First-principles data

Task: estimate the DFT (r2SCAN) result for YCo4Ga (F-43m).
Answer: Co–Co nearest-neighbor distance 2.46 Å, first-neighbor distance r(Co–Ga) 2.88 Å and first-neighbor distance r(Y–Co) 2.88 Å

Task: estimate the r²SCAN with HSE06 band edges result for O vacancy in Mg2GeO4 (Imma) (site 8i at 0.22 0.25 0.0).
Answer: PL band width W(300 K) for hole capture by the +1 state 0.74 eV

Task: estimate the LAK result for a (100)-oriented surface of MgZrTiO5 (C2/m) (10.0 Å film).
Answer: theoretical minimum direct energy gap 3.240 eV

Q: What does DFT-PBEsol give for BaSrCrNbO6 (F-43m) (no spin)?
A: The theoretical VBM–CBM gap is 0.00 eV.

Q: What does DFT (r2SCAN) give for CaSc2S4 (Fd-3m)?
A: The enthalpy of formation is -2.20 eV per atom.

Task: estimate the r²SCAN with the gap of HSE06, with independent particles result for Zn2SiS4 (I-42m).
Answer: film k at 193 nm 1.53 and real part of the film's complex refractive index at 193 nm 3.13

Q: What does hybrid DFT (HSE06) give for a (11-20)-oriented surface of TlCdSbCl6 (P312) (10.2 Å film)?
A: The surface ionization potential is 7.50 eV.

Task: estimate the DFT (r2SCAN) result for double perovskite Ca2ScTaO6 (at 300 K).
Answer: cutoff frequency for 50% of the phonon heat transport 72 cm-1 and cutoff frequency for 90% of the phonon heat transport 234 cm-1

Q: What does r²SCAN+rVV10 shifted to the HSE06 gap give for C12H8O4 (P-1)?
A: The refractive index in the long-wavelength limit is 1.80, the high-frequency relative permittivity is 3.25, the RI at 589 nm is 1.89, the long-wavelength birefringence is 0.513, the Δn at 589 nm is 0.628 and the V_d is 11.

Q: What does r²SCAN with HSE06 band edges give for a Cu vacancy defect (Va_Cu) in sulvanite-type Cu3VSe4 (in the growth that favours it most)?
A: The defect formation energy with E_F halfway between the VBM and CBM is 0.12 eV.

Q: What does DFT (r2SCAN) give for D022 VPd3 (I4/mmm)?
A: The imaginary part of the dielectric constant due to interband transitions at 3 eV is 18 and the imaginary part of the dielectric constant due to interband transitions at 5 eV is 5.4.

Task: estimate the DFT (r2SCAN) result for TiNiPtIn (F-43m).
Answer: average Bader volume of Ti 10.0 Å³, average Bader volume of Ni 14.3 Å³, average Bader volume of Pt 22.0 Å³ and average Bader volume of In 15.4 Å³

Task: estimate the DFT (r2SCAN) result for La2PdAu (Pmc21).
Answer: absorption cross section per unit volume of a small sphere in water from 400 to 700 nm 22 μm²/μm³ and absorption cross section per unit volume of a small sphere in water from 700 to 1350 nm 6.2 μm²/μm³

Q: What does hybrid DFT (HSE06) give for W on Hf's site next to a vacancy of O in monoclinic HfO2 (P21/c) (remark: another spin is within 0.1 eV)?
A: The net spin moment at charge +2 is 2 μB and the net spin moment at charge -2 is 2 μB.

Q: What does DFT (r2SCAN) give for CaPt2Zn4 (P42/mnm)?
A: The first-neighbor distance r(Pt–Zn) is 2.57 Å and the first-neighbor distance r(Ca–Pt) is 2.96 Å.

Task: estimate the DFT (r2SCAN) result for Y4RhS3 (Cmmm).
Answer: imaginary part of the dielectric constant due to interband transitions at 3 eV 7.0 and imaginary part of the dielectric constant due to interband transitions at 5 eV 7.3